Computed values

1. β-NaFeO2-type magnesium silicon nitride: TASK computed Eg^dir − Eg (TASK) 0.40 eV